Calculated properties

At the HSE06 level, Ga4P3As (R-3m) shows a softest optical mode frequency at q = 0 (negative if unstable) of -86.84 cm⁻¹.
According to HSE06, FePt2Hg (P4/mmm) (on the lattice of FePt2Zn) has a softest optical mode frequency at q = 0 (negative if unstable) of 90.27 cm⁻¹.
According to PET-MAD-S 1.6 (machine-learned potential), intermetallic SrHfIr2Al (I-4m2) has a softest optical mode frequency at q = 0 (negative if unstable) of 109.2 cm⁻¹.
At the BEEF-vdW level, the strontium zirconium lead oxide Sr4Zr3PbO12 (Im-3m) shows a softest optical mode frequency at q = 0 (negative if unstable) of -165.2 cm⁻¹.
According to PBEsol, the iron aluminum tin carbide Fe6AlSnC2 (Fm-3m) has a softest optical mode frequency at q = 0 (negative if unstable) of 106.9 cm⁻¹.
At the rigid-ion Morse (force field) level, Ba2Al2O5 (P4/mmm) shows a softest optical mode frequency at q = 0 (negative if unstable) of 105.1 cm⁻¹.
According to PBEsol, Lu2OSeF2 (R-3m) (-2% biaxial strain in the (11-20) plane) has a softest optical mode frequency at q = 0 (negative if unstable) of 55.23 cm⁻¹, a mean high-frequency relative permittivity of 5.120 and a n_avg (long-wavelength limit, mean over directions) of 2.263.
At the PBEsol level, intermetallic W3Mn (Fm-3m) shows a softest optical mode frequency at q = 0 (negative if unstable) of 159.7 cm⁻¹.
According to MACE-MPA-0 (machine-learned potential), In2Ga3As3Sb2 (R3m) has a softest optical mode frequency at q = 0 (negative if unstable) of 29.05 cm⁻¹.
At the PBEsol level, Ta2Si3C4Ge (I-4m2) shows a softest optical mode frequency at q = 0 (negative if unstable) of 53.44 cm⁻¹.
According to PBEsol, AuAsS (Pnma) has a softest optical mode frequency at q = 0 (negative if unstable) of 17.62 cm⁻¹.
According to rVV10, the tantalum vanadium sulfide TaV2S6 (R-3) has a softest optical mode frequency at q = 0 (negative if unstable) of -137.8 cm⁻¹.